According to r2SCAN+rVV10, InSe (space group Pnnm) (at 600 K) has a cutoff frequency for 50% of the phonon heat transport in 100 nm grains of 39 cm-1 and a cutoff frequency for 90% of the phonon heat transport in 100 nm grains of 89 cm-1.
According to r2SCAN, CdP4 (cadmium phosphide) (space group P2_1/c, monoclinic) (at 300 K) has a cutoff frequency for 50% of the phonon heat transport in 100 nm grains of 119 cm-1 and a cutoff frequency for 90% of the phonon heat transport in 100 nm grains of 387 cm-1.